{"formula": "BaAuIn3", "sg": "I4mm", "case": "-2% biaxial strain in the (110) plane", "xc": "DFT-HSE06", "electronic DOS in a window of about ±0.2 eV centered on the Fermi energy [states/eV per atom]": 0.358, "E_strain [meV per atom]": 5.608, "average of the two in-plane principal stresses (tension taken as positive) [GPa]": -1.616}